Compound  Space group  Functional  Result
BaNiPuO6  C2/c, #15  r2SCAN+U  per-atom electron population of the occupied Pu(5f) states 4.7; centre of gravity of the occupied Pu 5f states with respect to the top of the valence band -2.07 eV; per-atom electron population of the occupied O(2p) states 4.7; centre of gravity of the occupied O 2p states with respect to the top of the valence band -2.48 eV
BaRhPdSb2  P4/nmm, #129  r²SCAN  per-atom electron population of the occupied Sb(5s) states 1.7; occupied Sb 5s band centre relative to EF -9.67 eV; per-atom electron population of the occupied Sb(5p) states 3.6; occupied Sb 5p band centre relative to EF -3.15 eV
Rb4NpF10  I4/m, #87  r2SCAN+U  per-atom electron population of the occupied Rb(4p) states 6.0; occupied Rb 4p band centre relative to EF -7.70 eV; per-atom electron population of the occupied Np(6d) states 1.3; occupied Np 6d band centre relative to EF -4.38 eV; occupied Np 5f band centre relative to EF -2.40 eV
AgPuF5  C2/c, #15  r2SCAN+U  per-atom electron population of the occupied F(2p) states 5.5; centre of gravity of the occupied F 2p states with respect to the top of the valence band -3.85 eV
PuSnOSe2  P4/nmm, #129  r2SCAN+rVV10  per-atom electron population of the occupied Pu(6d) states 1.4; occupied Pu 6d band centre relative to EF -4.38 eV; per-atom electron population of the occupied Pu(5f) states 5.0; occupied Pu 5f band centre relative to EF -1.66 eV; per-atom electron population of the occupied Sn(5s) states 1.7; occupied Sn 5s band centre relative to EF -6.41 eV
Nb3W2Mo  Imma  r²SCAN  per-atom electron population of the occupied Nb(4d) states 4.2; occupied Nb 4d band centre relative to EF -2.12 eV; per-atom electron population of the occupied W(5d) states 4.9; occupied W 5d band centre relative to EF -2.02 eV; per-atom electron population of the occupied Mo(4d) states 5.3; occupied Mo 4d band centre relative to EF -1.96 eV
Bi3O2Se3  I4/mmm, #139  r2SCAN+rVV10  per-atom electron population of the occupied Se(4p) states 4.5; centre of gravity of the occupied Se 4p states with respect to the top of the valence band -2.53 eV
BaPd3Si2  C2/m, #12  r²SCAN  per-atom electron population of the occupied Ba(5p) states 6.0; occupied Ba 5p band centre relative to EF -13.62 eV; per-atom electron population of the occupied Pd(4d) states 9.3; occupied Pd 4d band centre relative to EF -3.57 eV; per-atom electron population of the occupied Si(3p) states 3.0; occupied Si 3p band centre relative to EF -3.40 eV
ordered Ga0.2Al0.8  R-3m, #166  r²SCAN  per-atom electron population of the occupied Ga(4s) states 1.2; occupied Ga 4s band centre relative to EF -5.63 eV; per-atom electron population of the occupied Ga(4p) states 2.0; occupied Ga 4p band centre relative to EF -4.64 eV; per-atom electron population of the occupied Al(3p) states 2.0; occupied Al 3p band centre relative to EF -4.58 eV
Rh6In3Sn2B2  P-62m, #189  r²SCAN  per-atom electron population of the occupied Rh(4d) states 8.3; occupied Rh 4d band centre relative to EF -2.60 eV; per-atom electron population of the occupied In(5s) states 1.1; occupied In 5s band centre relative to EF -5.74 eV; per-atom electron population of the occupied In(5p) states 1.9; occupied In 5p band centre relative to EF -3.69 eV
Nd3UO6Cl3  P63/m  r²SCAN  per-atom electron population of the occupied O(2p) states 4.7; centre of gravity of the occupied O 2p states with respect to the top of the valence band -2.67 eV; per-atom electron population of the occupied Cl(3p) states 5.4; centre of gravity of the occupied Cl 3p states with respect to the top of the valence band -2.50 eV
YSc3  P63/mmc  r²SCAN  per-atom electron population of the occupied Y(4d) states 2.3; occupied Y 4d band centre relative to EF -1.11 eV; per-atom electron population of the occupied Sc(3d) states 1.8; occupied Sc 3d band centre relative to EF -0.93 eV
V2RuGe  P2_1/m, #11  r²SCAN  per-atom electron population of the occupied V(3d) states 4.0; occupied V 3d band centre relative to EF -1.81 eV; per-atom electron population of the occupied Ru(4d) states 7.4; occupied Ru 4d band centre relative to EF -3.02 eV; per-atom electron population of the occupied Ge(4s) states 1.3; occupied Ge 4s band centre relative to EF -9.96 eV
BaMg3Ag  P2_1/m, #11  r²SCAN  per-atom electron population of the occupied Ba(5p) states 6.0; occupied Ba 5p band centre relative to EF -14.04 eV; per-atom electron population of the occupied Ag(4d) states 9.9; occupied Ag 4d band centre relative to EF -5.17 eV
CrMn3Ni12  P4/mmm, #123  r²SCAN  per-atom electron population of the occupied Cr(3d) states 5.2; occupied Cr 3d band centre relative to EF -2.14 eV; per-atom electron population of the occupied Mn(3d) states 5.7; occupied Mn 3d band centre relative to EF -2.54 eV; per-atom electron population of the occupied Ni(3d) states 8.8; occupied Ni 3d band centre relative to EF -2.16 eV
AgInS2 (silver indium sulfide)  P3m1, #156  r2SCAN+rVV10  per-atom electron population of the occupied Ag(4d) states 9.8; occupied Ag 4d band centre relative to EF -3.65 eV; per-atom electron population of the occupied In(5s) states 1.0; occupied In 5s band centre relative to EF -7.50 eV; per-atom electron population of the occupied In(5p) states 1.5; per-atom electron population of the occupied S(3p) states 4.7
D023 MgAg3  I4/mmm  r²SCAN  per-atom electron population of the occupied Ag(4d) states 9.9; occupied Ag 4d band centre relative to EF -5.11 eV
La3RhPd  P-1, #2  r²SCAN  per-atom electron population of the occupied Pd(4d) states 9.2; occupied Pd 4d band centre relative to EF -3.43 eV
KTl2In3F12  R-3m, #166  r²SCAN  per-atom electron population of the occupied In(5s) states 0.4; centre of gravity of the occupied In 5s states with respect to the top of the valence band -5.35 eV; per-atom electron population of the occupied In(5p) states 0.5; centre of gravity of the occupied In 5p states with respect to the top of the valence band -3.57 eV; per-atom electron population of the occupied F(2p) states 5.6; centre of gravity of the occupied F 2p states with respect to the top of the valence band -2.48 eV
NiF3  C2/m  r2SCAN+U+rVV10  per-atom electron population of the occupied Ni(3d) states 7.9; centre of gravity of the occupied Ni 3d states with respect to the top of the valence band -3.05 eV; per-atom electron population of the occupied F(2p) states 5.5; centre of gravity of the occupied F 2p states with respect to the top of the valence band -2.76 eV
SnGe2O6  C2/c, #15  r²SCAN  per-atom electron population of the occupied Ge(4p) states 1.0; centre of gravity of the occupied Ge 4p states with respect to the top of the valence band -3.92 eV; per-atom electron population of the occupied O(2p) states 5.0; centre of gravity of the occupied O 2p states with respect to the top of the valence band -2.18 eV
Pt3Zn2Ga  Cmmm, #65  r²SCAN  per-atom electron population of the occupied Pt(5d) states 9.2; occupied Pt 5d band centre relative to EF -3.86 eV; per-atom electron population of the occupied Zn(3d) states 10; occupied Zn 3d band centre relative to EF -7.74 eV; per-atom electron population of the occupied Ga(4s) states 1.2; occupied Ga 4s band centre relative to EF -8.10 eV
Ta2Ru5Ge  Pbam, #55  r²SCAN  per-atom electron population of the occupied Ge(4p) states 2.8; occupied Ge 4p band centre relative to EF -4.22 eV
LiMnAlO4  Imma, #74  r2SCAN+U  per-atom electron population of the occupied Mn(3d) states 4.8; centre of gravity of the occupied Mn 3d states with respect to the top of the valence band -3.48 eV; per-atom electron population of the occupied Al(3p) states 0.6; centre of gravity of the occupied Al 3p states with respect to the top of the valence band -3.49 eV; per-atom electron population of the occupied O(2p) states 5.1; centre of gravity of the occupied O 2p states with respect to the top of the valence band -2.32 eV
In2CrTiF8  P-1, #2  r2SCAN+U+rVV10  per-atom electron population of the occupied Ti(3d) states 1.9; centre of gravity of the occupied Ti 3d states with respect to the top of the valence band -3.54 eV; per-atom electron population of the occupied F(2p) states 5.6; centre of gravity of the occupied F 2p states with respect to the top of the valence band -5.72 eV
BaIr2Sn2  I4/mmm, #139  r²SCAN  per-atom electron population of the occupied Sn(5p) states 2.9; occupied Sn 5p band centre relative to EF -3.39 eV
Nb2VRh5  Pbam, #55  r²SCAN  per-atom electron population of the occupied Nb(4d) states 4.1; occupied Nb 4d band centre relative to EF -3.26 eV; per-atom electron population of the occupied V(3d) states 3.7; occupied V 3d band centre relative to EF -1.96 eV; per-atom electron population of the occupied Rh(4d) states 8.2; occupied Rh 4d band centre relative to EF -3.16 eV
AgGaSn  Cm, #8  r²SCAN  per-atom electron population of the occupied Sn(5s) states 1.6; occupied Sn 5s band centre relative to EF -6.74 eV; per-atom electron population of the occupied Sn(5p) states 2.5; occupied Sn 5p band centre relative to EF -3.28 eV
Ca3Fe2Hf2SiO12  I41/acd  r2SCAN+U  per-atom electron population of the occupied Fe(3d) states 5.7; centre of gravity of the occupied Fe 3d states with respect to the top of the valence band -4.94 eV; per-atom electron population of the occupied Hf(5d) states 1.7; centre of gravity of the occupied Hf 5d states with respect to the top of the valence band -3.28 eV; per-atom electron population of the occupied Si(3p) states 0.9; centre of gravity of the occupied Si 3p states with respect to the top of the valence band -4.60 eV
Tl2NiPu3O12  P-1, #2  r2SCAN+U  per-atom electron population of the occupied Pu(6d) states 1.6; centre of gravity of the occupied Pu 6d states with respect to the top of the valence band -3.98 eV; per-atom electron population of the occupied Pu(5f) states 4.8; centre of gravity of the occupied Pu 5f states with respect to the top of the valence band -2.28 eV; per-atom electron population of the occupied O(2p) states 4.4; centre of gravity of the occupied O 2p states with respect to the top of the valence band -2.85 eV
BaSi(PO4)2  R-3m, #166  r²SCAN  per-atom electron population of the occupied O(2p) states 5.1; centre of gravity of the occupied O 2p states with respect to the top of the valence band -3.19 eV
Sc12Fe6Sn  Im-3, #204  r²SCAN  per-atom electron population of the occupied Sn(5p) states 3.6; occupied Sn 5p band centre relative to EF -2.49 eV